Computed values

Al2In3Zr3 [#189] by r²SCAN → ΔE_hull 94 meV/atom, energy of cohesion 4.33 eV/atom, electronic density of states at the Fermi level N(EF) 0.46 per eV per atom, γ_band 8.72 mJ/(mol K²), D_calc 6.65 g cm⁻³
Zn4TiHf3 [#123] by r²SCAN → ΔE_hull 20 meV/atom, energy of cohesion 3.94 eV/atom, electronic density of states at the Fermi level N(EF) 0.23 per eV per atom, γ_band 4.32 mJ/(mol K²), D_calc 10.3 g cm⁻³, energy of formation including the spin-orbit interaction -0.232 eV/atom
Rh8In [I4/mmm] by r²SCAN → ΔE_hull 67 meV/atom, energy of cohesion 5.15 eV/atom, electronic density of states at the Fermi level N(EF) 1.38 per eV per atom, γ_band 29.34 mJ/(mol K²), D_calc 12.01 g cm⁻³
CrGe [P213] by r²SCAN → specific heat (300 K) 0.395 J g⁻¹ K⁻¹, electronic heat capacity 0.6 J/(mol K)
NbHf3VC5 [#44] by PBEsol+DMFT → electronic specific heat coefficient Cel/T 7.92 mJ/(mol K²)
MoIn2O6 [#136] by r²SCAN → vibrational entropy at 50 K 12.6 J/(mol K), vibrational entropy at 100 K 45.9 J/(mol K), vibrational entropy at 200 K 118.8 J/(mol K), vibrational entropy at 298 K 181.8 J/(mol K), vibrational entropy at 600 K 316.8 J/(mol K), vibrational entropy at 1000 K 426.6 J/(mol K)
Ni3Ti4 [#148] by r²SCAN → ΔE_hull 82 meV/atom, energy of cohesion 4.94 eV/atom, electronic density of states at the Fermi level N(EF) 0.79 per eV per atom, γ_band 13.09 mJ/(mol K²), D_calc 6.31 g cm⁻³
Hf2VTe6 [C2/m], sheet, 1 layer by PBEsol+DMFT → electronic specific heat coefficient Cel/T 66.231 mJ/(mol K²)
Ni3Ru3Ge2Si [#189] by PBEsol+DMFT → electronic specific heat coefficient Cel/T 22.383 mJ/(mol K²)
TiHf4N5 [#87] by PBEsol+DMFT → electronic specific heat coefficient Cel/T 11.01 mJ/(mol K²)
NiZr4Si4 [#12] by PBEsol+DMFT → electronic specific heat coefficient Cel/T 13.734 mJ/(mol K²)
TaNb2Ge2 [P4/mbm] by PBEsol+DMFT → electronic specific heat coefficient Cel/T 7.315 mJ/(mol K²)
PdNb8Si2Sb4 [#121] by r²SCAN → ΔE_hull 0.0 meV/atom, energy of cohesion 5.54 eV/atom, electronic density of states at the Fermi level N(EF) 0.52 per eV per atom, γ_band 18.4 mJ/(mol K²), D_calc 8.41 g cm⁻³, energy of formation including the spin-orbit interaction -0.533 eV/atom
CrMnTe3 [#148] by r2SCAN+rVV10 → ΔE_hull 31 meV/atom, energy of cohesion 3.38 eV/atom, electronic density of states at the Fermi level N(EF) 0.28 per eV per atom, γ_band 3.25 mJ/(mol K²), D_calc 6.32 g cm⁻³, energy of formation including the spin-orbit interaction -0.435 eV/atom
GaZnRuNi [#47] by r²SCAN → ΔE_hull 8 meV/atom, energy of cohesion 4.11 eV/atom, electronic density of states at the Fermi level N(EF) 0.37 per eV per atom, γ_band 3.44 mJ/(mol K²), D_calc 9.68 g cm⁻³
vanadium monosulfide (VS) [#187] by GGA-PBEsol → entropy at 298.15 K 38.40 J/(mol K) [lab value: VS (phase not stated): standard entropy = 60.7 J/(mol K) (298 K)]
Sc5Ni2RhIn2 [P4/mbm] by r²SCAN → ΔE_hull 73 meV/atom, energy of cohesion 4.54 eV/atom, electronic density of states at the Fermi level N(EF) 0.63 per eV per atom, γ_band 14.9 mJ/(mol K²), D_calc 5.90 g cm⁻³
Sc4Y15La [#123] by r²SCAN → energy of cohesion 4.02 eV/atom, electronic density of states at the Fermi level N(EF) 0.92 per eV per atom, γ_band 43.2 mJ/(mol K²), D_calc 4.28 g cm⁻³
Sr2CsCl5 [#71] by r2SCAN+rVV10 → vibrational entropy at 50 K 52.8 J/(mol K), vibrational entropy at 100 K 135.2 J/(mol K), vibrational entropy at 200 K 252.0 J/(mol K), vibrational entropy at 298 K 327.2 J/(mol K), vibrational entropy at 600 K 464.0 J/(mol K), vibrational entropy at 1000 K 565.6 J/(mol K)
PtPdY2 [#11] by r²SCAN → ΔE_hull 0.0 meV/atom, energy of cohesion 5.65 eV/atom, electronic density of states at the Fermi level N(EF) 0.65 per eV per atom, γ_band 6.12 mJ/(mol K²), D_calc 8.97 g cm⁻³, energy of formation including the spin-orbit interaction -1.128 eV/atom
Pt4PdMo [#12] by r²SCAN → ΔE_hull 40 meV/atom, energy of cohesion 5.61 eV/atom, electronic density of states at the Fermi level N(EF) 1.04 per eV per atom, γ_band 14.64 mJ/(mol K²), D_calc 17.98 g cm⁻³, energy of formation including the spin-orbit interaction -0.190 eV/atom
ZnVO3 [Pnma] by PBEsol+DMFT → electronic specific heat coefficient Cel/T 28.460 mJ/(mol K²)
GaIr3V2 [#123] by PBEsol+DMFT → electronic specific heat coefficient Cel/T 13.878 mJ/(mol K²)
Sn6ScLi5 [#10] by r²SCAN → ΔE_hull 15 meV/atom, energy of cohesion 3.00 eV/atom, electronic density of states at the Fermi level N(EF) 0.28 per eV per atom, γ_band 8.0 mJ/(mol K²), D_calc 5.27 g cm⁻³, energy of formation including the spin-orbit interaction -0.380 eV/atom
amorphous As5Se68S27 by r2SCAN+rVV10 (remark: a learned potential made the glass) → lattice vibrational entropy at 300 K 4.99 k_B per atom, ZPE 29.2 meV/atom
lithium hexafluoromanganate(IV) (Li2MnF6) [#164] by r2SCAN+U → constant-volume heat capacity at 50 K 20.7 J/(mol K), constant-volume heat capacity at 100 K 69.3 J/(mol K), constant-volume heat capacity at 200 K 142.2 J/(mol K), constant-volume heat capacity at 298 K 177.3 J/(mol K), constant-volume heat capacity at 600 K 210.6 J/(mol K), constant-volume heat capacity at 1000 K 219.6 J/(mol K)
Co8WTiTa2 [#115], pressure: 8 GPa by PBEsol+DMFT → electronic specific heat coefficient Cel/T 74.10 mJ/(mol K²)
InAgZr2 [#139] by r²SCAN → ΔE_hull 52 meV/atom, energy of cohesion 4.39 eV/atom, electronic density of states at the Fermi level N(EF) 0.62 per eV per atom, γ_band 5.84 mJ/(mol K²), D_calc 8.00 g cm⁻³
Cr4In [I4/m] by PBEsol+DMFT (remark: not the ground state) → electronic specific heat coefficient Cel/T 17.195 mJ/(mol K²)
Zn2CuNi [#225] by r²SCAN → ΔE_hull 13 meV/atom, energy of cohesion 3.04 eV/atom, electronic density of states at the Fermi level N(EF) 0.37 per eV per atom, γ_band 3.52 mJ/(mol K²), D_calc 8.76 g cm⁻³
Ir3RhLa2 [#166] by r²SCAN → ΔE_hull 0.0 meV/atom, energy of cohesion 6.55 eV/atom, electronic density of states at the Fermi level N(EF) 0.36 per eV per atom, γ_band 5.10 mJ/(mol K²), D_calc 13.99 g cm⁻³, energy of formation including the spin-orbit interaction -0.769 eV/atom
Ta6Nb [C2/m], (100) surface, 10.3 Å film by PBEsol+DMFT → electronic specific heat coefficient Cel/T 20.202 mJ/(mol K²)